Formula  Space group  Method  ΔE<sub>hull</sub> [meV per atom]  Mass density [g/cc]  Formation energy per atom including spin-orbit coupling [eV atom⁻¹]
TlMn<sub>2</sub>SnO<sub>6</sub>  P1  r2SCAN+U  95  7.26  -1.675